Calculated properties

formula; space group; theory; remark; result
amorphous aluminum hafnium magnesium oxide (Al0.62Hf0.24Mg0.14O1.55); -; r²SCAN+rVV10; a learned potential made the glass; "isochoric specific heat capacity from harmonic phonons at 100 K 0.163 J/g·K; isochoric specific heat capacity from harmonic phonons at 150 K 0.271 J/g·K; isochoric specific heat capacity from harmonic phonons at 200 K 0.365 J/g·K; isochoric specific heat capacity from harmonic phonons at 250 K 0.439 J/g·K; isochoric specific heat capacity from harmonic phonons at room temperature 0.497 J/g·K; isochoric specific heat capacity from harmonic phonons at 400 K 0.574 J/g·K"
Ti4RuRh3; P4/mmm, No. 123; r2SCAN meta-GGA; -; mean ε2 over 800–2500 nm (interband only, no Drude term) 25
Y5GaS5; C2/m, No. 12; r2SCAN meta-GGA; -; compression modulus 68 GPa
Ni2AgSn; P6_3/mmc, No. 194; BEEF-vdW; -; density of states N(E) averaged over approximately EF ± 0.2 eV 0.666 states/eV per atom